According to DFT (r2SCAN), SrZnSiSe4 [Ama2] has a cell volume of 744.2 Å³, a number of formula units Z of 4 and a volume per atom of 26.58 Å³.

At the DFT (r2SCAN) level, Zr2GeSiSbTe [Pmm2] shows a conventional cell volume (6 atoms) of 126.5 Å³ and a volume per atom of 21.08 Å³.